We ran r2SCAN meta-GGA on La3Ni2Ir7 intermetallic [R-3m] and found that its distance to the convex hull is 4 meV atom⁻¹, its cohesive energy is 6.53 eV/atom, its DOS at EF is 0.91 per eV per atom, its unenhanced Sommerfeld coefficient γ is 25.7 mJ/(mol K²), its crystal density is 14.71 g/cm³ and its formation energy with SOC is -0.618 eV/atom. When the tantalum chromium phosphide TaCrP [P-62m] is calculated with r2SCAN meta-GGA, the distance to the convex hull is 24 meV atom⁻¹, the cohesive energy is 5.61 eV/atom, the DOS at EF is 0.48 per eV per atom, the unenhanced Sommerfeld coefficient γ is 3.42 mJ/(mol K²), the crystal density is 10.9 g/cm³ and the formation energy with SOC is -0.665 eV/atom. When Sc3CoNi8 intermetallic [R3m] is calculated with r2SCAN meta-GGA, the distance to the convex hull is 30 meV atom⁻¹, the cohesive energy is 4.86 eV/atom, the DOS at EF is 0.72 per eV per atom, the unenhanced Sommerfeld coefficient γ is 20.4 mJ/(mol K²) and the crystal density is 7.14 g/cm³. When SrRhZn intermetallic [Pnma] is calculated with r2SCAN meta-GGA, the distance to the convex hull is 61 meV atom⁻¹, the cohesive energy is 3.26 eV/atom, the DOS at EF is 0.43 per eV per atom, the unenhanced Sommerfeld coefficient γ is 3.03 mJ/(mol K²) and the crystal density is 6.73 g/cm³.